When GaRhNb₂ in Pmmm, orthorhombic is calculated with r2SCAN, the ρλ figure of merit along the worst transport axis is 12.9 ×10⁻¹⁶ Ω m².

We ran r2SCAN+rVV10 on Sc₅LaSb₆ in C2/m, monoclinic and found that its ρλ figure of merit along the worst transport axis is 59.7 ×10⁻¹⁶ Ω m².

We ran r2SCAN on AlTa₃ in Cmcm, orthorhombic and found that its ρλ figure of merit along the worst transport axis is 27.3 ×10⁻¹⁶ Ω m².

We ran r2SCAN on Eu6RuO12 in R-3 and found that its ρλ figure of merit along the worst transport axis is 103 ×10⁻¹⁶ Ω m² and its current spin polarisation P is 100 %.

When SnAu₄Ag₅ in C2/m, monoclinic is calculated with r2SCAN, the ρλ figure of merit along the worst transport axis is 14.0 ×10⁻¹⁶ Ω m².

When MnScSi in P4/nmm, tetragonal is calculated with r2SCAN, the ρλ figure of merit along the worst transport axis is 31.6 ×10⁻¹⁶ Ω m².

When LaCo3Si2 in Imma is calculated with r2SCAN, the ρλ figure of merit along the worst transport axis is 43.5 ×10⁻¹⁶ Ω m².

We ran r2SCAN on AgPd₈Se₂ in Cm, monoclinic and found that its ρλ figure of merit along the worst transport axis is 21.1 ×10⁻¹⁶ Ω m².

We ran r2SCAN on Ga₃AuSc₃ in Imm2, orthorhombic and found that its ρλ figure of merit along the worst transport axis is 46.8 ×10⁻¹⁶ Ω m² and its current spin polarisation P is 10 %.

We ran r2SCAN+rVV10 on Ni5CoTe12 in C2/m and found that its ρλ figure of merit along the worst transport axis is 33.9 ×10⁻¹⁶ Ω m².

When AlCuPd₂Mg₂Y₃ in Amm2, orthorhombic is calculated with r2SCAN, the ρλ figure of merit along the worst transport axis is 29.8 ×10⁻¹⁶ Ω m².

When Ca3PtAl3Ge2 in P-62m is calculated with r2SCAN, the ρλ figure of merit along the worst transport axis is 31.4 ×10⁻¹⁶ Ω m².